DFT results

SrY2S4 (Pnma), Li on Sr's site / r²SCAN with HSE06 band edges (remark: further charges may be stable) / ε(+1/−1) − Ev 0.29 eV / Ec − ε(+1/−1) 2.47 eV
ordered Cs0.5K0.5EuBi (#99) / r²SCAN+rVV10 / mean atomic volume 45 Å³ per atom
Sn4Ge4SeSTe6 (Pm), -2% biaxial strain in the (001) plane / DFT (LDA) / calculated minimum direct band gap 0.260 eV
La3N2Se (#63) / DFT (r2SCAN) / maximum ρλ over the transport axes 68.1 ×10⁻¹⁶ Ω m² / charge-current spin polarization Pj 56 %
ordered MoVS0.5Te3.5 (#156), -0.5% [0001] uniaxial strain / r²SCAN+D3(BJ) / net spin moment 0.2 μB/atom
AlGa6Mg3 (#71) / DFT (r2SCAN) / average atomic basin volume of magnesium from Bader analysis 7.0 Å^3 / average atomic basin volume of gallium from Bader analysis 24.5 Å^3 / average atomic basin volume of aluminum from Bader analysis 16.8 Å^3
Br6MnNa3 (#15) / r²SCAN+U+rVV10 / enthalpy of formation -1.4 eV/atom
F4InKRb2 (#6) / DFT-PBEsol / mean atomic volume 21 Å³ per atom
AlCoIrV (#216) / DFT (r2SCAN) / net spin moment 0.5 μB/atom
CaPPd (#109) / DFT (r2SCAN) / unscreened Drude plasma frequency ħω_p 4.17 eV / lowest unscreened intraband plasma energy over electric-field directions 3.89 eV / width Δ(ħω) of the transparency band above the plasmon 0.00 eV / fraction of incident sunlight absorbed by an opaque specimen 50 % / luminous transmittance of a 10 nm thick film 36 %
KO8V4 (#12) / r²SCAN+U / V–O nearest-neighbor distance 1.83 Å / K–O nearest-neighbor distance 2.91 Å
CaCoFePSi (#44) / DFT (r2SCAN) / calculated band gap 0.0 eV